1. BaY2O2 [I4/mmm]: r2SCAN+rVV10 unit cell volume (10 atoms) 287.5 Å³
2. sodium aluminum phosphide (Na3AlP2) [#72]: GGA-PBE cell volume (24 atoms) 548.2 Å³
3. Nb2AlC MAX phase [#194]: r2SCAN+rVV10 unit cell volume (Z = 2) 115.8 Å³, volume per atom 14.47 Å³
4. Al2In2BiAs2Sb [#25]: PET-OMAD-S (machine-learned potential) volume of the conventional unit cell 232.8 Å³, number of atoms in the cell 8, volume per atom 29.10 Å³
5. intermetallic Ni8Zn [#2]: r2SCAN+rVV10 conventional cell volume (Z = 1) 95.58 Å³
6. nickel copper indium antimonide (Ni2Cu2InSb) [#187]: r²SCAN cell volume (Z = 1) 86.04 Å³
7. sodium oxide (Na2O2) [#189]: vdW-DF-cx cell volume V (Z = 3) 151.7 Å³, volume per atom 12.64 Å³
8. magnesium tantalum oxide (Mg2Ta2O7) [#227]: GGA-PBEsol unit cell volume 1054 Å³, number of atoms in the cell 88